DFT results

Within Meep, on PBEsol, alpha-WB (space group I41/amd) (gap: HSE06, wavelength: 365, period: 100, width: 30, height: 150) is found to have a wire-grid polarizer extinction ratio at 365 nm of 28.5 dB and a wire-grid polarizer transmittance at 365 nm of 66 %.
Na7BiMg2HgTeO12 (space group C2) was studied in DFT-r2SCAN, where its compression modulus equals 90 GPa.
Within DFT-r2SCAN, Sc2In4O9 (space group P-3c1) is found to have an ab-plane hole mass of 2.0 mₑ and a c-axis hole effective mass of 2.3 mₑ.
the La-Au-Bi compound LaAu10Bi (space group Pmmm, orthorhombic) was studied in DFT-r2SCAN, where its real part ε1 of the complex permittivity for 633 nm light equals -6.4 and its imaginary relative permittivity (2nk) at 633 nm equals 15.
Within DFT-r2SCAN, Ag4SiO4 (space group P4_2/n, tetragonal) is found to have a highest phonon frequency ω_max of 920 cm⁻¹, a highest long-wavelength LO phonon frequency ωLO of 920 cm⁻¹, an average phonon frequency of 314 cm⁻¹, a first-moment Debye temperature of 602 K, a largest gap in the vibrational density of states (VDOS) of 287 cm⁻¹ and an energy of zero-point lattice vibrations of 58.4 meV per atom.
Within DFT-r2SCAN, the Fe-Ni-Zn compound FeNi5Zn4 (space group P4/mmm, tetragonal) is found to have an E_f of -0.21 eV per atom.
Within DFT-HSE06, Mg2Nb2VO8 (space group C2/c) is found to have a maximum magnitude of the atomic-sphere moment μ(V) of 2.18 μB.
the In-Sn-Bi compound InSn3Bi (space group P2_1/m, monoclinic) was studied in DFT-PBEsol, where its unit-cell parameter a equals 7.800 angstrom, its b lattice parameter equals 4.026 angstrom, its lattice constant c equals 8.735 angstrom, its D_calc equals 8.305 g/cm3, its mean NN distance equals 3.266 angstrom and its conventional unit cell angle β equals 97.56 degrees.